We ran HSE06 on ZnTe (space group F-43m) (+1.2% shear strain between [110] and [001]) and found that its electron band mass is 0.11 m_e. When unstrained ZnTe (cubic, F-43m) is measured, the electron mass is 0.122 m_e.
We ran r2SCAN on NbO (space group Pm-3m) and found that its λ_ep is 0.519 and its electron mean free path at 300 K is 8.144 nm.
We ran r2SCAN+rVV10 on a LaGa2(0001) (P6/mmm)/Cu(111) (Fm-3m) stack and found that its ideal work of separation (W_sep) is 2.85 J/m^2, its minimum interfacial distance is 2.54 angstrom and its ΔΦ (film relative to the substrate) is -0.704 eV.
When Ca2Rh3Bi4 (space group Fmmm, #69) is calculated with r2SCAN, the unsigned quadrupole coupling constant (QCC) of Bi is 480 MHz and the highest nuclear quadrupole resonance frequency of bismuth is 79.9 MHz.
We ran Eliashberg theory (on r2SCAN's linear response, with PBEsol's spin-orbit correction) on SrLa2Te3 (space group P-3m1) and found that its Sommerfeld coefficient γ (r2SCAN, SOC-corrected where applicable) is 8.82 mJ/(mol K²), its anisotropic Eliashberg T_c (r2SCAN, with any spin-orbit correction) is 0.0 K, its electron-phonon interaction constant λ is 0.33, its isotropic Eliashberg T_c is 0.0 K, its product λ⟨ω²⟩ of EPC constant and mean square phonon frequency in r2SCAN, with any SOC correction is 38 meV² and its logarithmic average phonon frequency ω_log in r2SCAN, including any spin-orbit correction is 9.3 meV.
We ran r2SCAN and r2SCAN+rVV10 on C8HCsN4O2 (space group P-1, #2) and found that its static dielectric constant κ is 4.8.
We ran revTPSS on YPd5Se (space group P4/mmm, #123) and found that its average volume per atom is 16.9 Å^3/atom.
We ran Boltzmann equation in PET-MAD, on a structure that the potential relaxed and DFT didn't on Li2MgSiS4 (space group I-4) (temperature: 300) and found that its average phonon thermal conductivity at 300 K from Boltzmann transport with an ML potential is 10.65 W/mK, its phonon thermal conductivity in the direction of highest conductivity at 300 K from Boltzmann transport calculations with an ML potential is 12.84 W/mK, its smallest principal value of the MLIP-based BTE lattice thermal conductivity tensor at 300 K is 9.56 W/mK, its κ_L anisotropy (max/min) at 300 K from the phonon BTE with an ML potential is 1.34, its isotropic average of κ_l at 300 K in the absence of isotopic disorder (MLFF-based Boltzmann transport calculation) is 10.81 W/mK and its MLIP-BTE average phonon linewidth normalized by frequency at 300 K is 1.15 %.
We ran r2SCAN on B4P2AsSb (space group Pmm2) (at 10 GPa) (remark: without LO-TO splitting) and found that its highest phonon wavenumber at q = 0 (without LO–TO splitting) is 793 1/cm.
When La4Ga3FeO12 (space group P-1) is calculated with HSE06, the theoretical density is 7.069 g/cm3, the mean nearest-neighbour distance is 2.066 angstrom, the lattice parameter a is 5.530 angstrom, the cell parameter along the b axis is 5.515 angstrom, the c lattice constant is 7.801 angstrom and the Fe-site bond length averaged over the 6 nearest neighbours is 2.009 angstrom.
We ran rVV10 on sulfur trioxide (space group P2_1/c, #14) (+3% biaxial (010) strain at constant perpendicular cell length) and found that its strain energy is 2.077 meV per atom and its average in-plane stress (tensile positive) is 0.736 GPa.
When Ta2RhIrGe2 (space group Pm, #6) is calculated with r2SCAN, the distance to the convex hull is 0.0 meV per atom, the cohesive energy of the solid is 6.70 eV/atom, the theoretical density is 12.59 g/cm3 and the ΔE_f with SOC is -0.661 eV/atom.
We ran r2SCAN+SOC on FrYMnSe3 (space group Cmcm, #63) and found that its magnetocrystalline anisotropy energy per unit volume is 0.14 MJ/m³ and its E_MCA is 0.16 meV per magnetic atom.
We ran r2SCAN on zirconium(IV) nitride (space group R-3m, #166) and found that its softest optical mode frequency at q = 0 (negative if unstable) is 79.92 1/cm.
We ran r2SCAN with HSE06 band edges on Bi vacancy in BiPO4 (space group P21/m) (in the growth that favours it most) and found that its formation energy (E_F = E_g/2) is 1.72 eV.
When V5W6Mo (space group Immm, #71) is calculated with r2SCAN, the ħω_p (intraband, unscreened) is 6.89 eV, the smallest principal value of unscreened ħω_p is 6.69 eV, the energy of the lowest plasmon mode is 16.33 eV, the solar-weighted absorptance of an optically thick sample is 35 %, the VLT (10 nm film) is 18 % and the bandwidth of hyperbolic dispersion is 0.00 eV.